DFT results

| formula | symmetry | functional | result |
|---|---|---|---|
| Bi3SbTe6 | R-3m | HSE06+D3 | volume of the conventional unit cell (hexagonal axes, 60 atoms) 1905 Å³ |
| MnHf₃P₄ | P3m1 | PBEsol | cell volume V (8 atoms) 127.3 Å³ |
| Bi₃OSe₃ | P6₃/m | r2SCAN+rVV10 | unit cell volume (14 atoms) 392.6 Å³ |
| GaGeBi | R-3m | optPBE-vdW | cell volume V (hexagonal axes, 18 atoms) 551.3 Å³ |
| AlInMg | Imma | PET-OMAD-S (machine-learned potential) | volume of the conventional unit cell 263.9 Å³; number of formula units Z 4; volume per atom 21.99 Å³ |
| HfMgSi | P6₃/mmc | PBEsol | cell volume (6 atoms) 104.2 Å³ |
| Heusler Ru2HfSn | Fm-3m | r2SCAN | volume of the unit cell (Z = 4) 262.0 Å³ |
| Ti₃HfSb₂ | I4mm | r2SCAN | unit-cell volume 234.6 Å³; number of formula units Z 2 |
| WSnS₄ | R3m | r2SCAN+rVV10 | volume of the unit cell (hexagonal axes, 18 atoms) 367.6 Å³ |
| InMgCa | P6₃/mmc | r2SCAN | cell volume 161.1 Å³; number of atoms in the cell 6 |
| ThNa₂Sb₂ | P-3m1 | MS1 | volume of the unit cell (Z = 1) 157.7 Å³ |
| Ni₃Fe₂ | R-3m | r2SCAN | cell volume V (hexagonal axes, Z = 3) 166.1 Å³ |
| In₂RhZn | P4/mmm | r2SCAN | volume of the unit cell 69.92 Å³; number of atoms in the cell 4 |
| AuAgLa₄Li₂O₄Se₄ | I-42m | HSE06 | volume of the conventional unit cell 620.3 Å³; number of atoms in the cell 32 |
| antiperovskite SnCa₃O | - | PBE | volume of the conventional unit cell 113.7 Å³; number of formula units Z 1 |
| AlSbO₄ | Cmmm | r2SCAN | conventional cell volume 122.4 Å³; number of atoms in the cell 12; volume per atom 10.20 Å³ |
| Mg₃Ba₃SbAs₂H₃ | R3 | PET-MAD-S 1.6 (machine-learned potential) | unit cell volume (hexagonal axes, Z = 3) 854.5 Å³ |
| Al8CoPtNi2 | C2/m | r2SCAN | unit-cell volume 325.4 Å³; number of formula units Z 2 |
| RbSe | P-62m | PBE | volume of the unit cell 487.6 Å³; number of atoms in the cell 12 |
| WPbF₆ | I4/m | PBEsol | conventional cell volume 329.2 Å³; number of formula units Z 2 |
| TiLi₂K₂Se₄ | C222 | r2SCAN | volume of the conventional unit cell (18 atoms) 489.8 Å³ |
| Rh₃Cr₂ | I4/mmm | r2SCAN | conventional cell volume (10 atoms) 128.4 Å³ |
| Ba₂KIO₆ | Fm-3m | r2SCAN | conventional cell volume 644.0 Å³; number of atoms in the cell 40 |
| GdLa₄O₇ | R-3m | r2SCAN | cell volume (hexagonal axes, Z = 3) 589.0 Å³ |